Compound; Space group; Method; Volume of the conventional unit cell [Å³]; Number of formula units Z
Gd2SCl4; No. 15; MACE-MPA-0 (machine-learned potential); 682.2; 4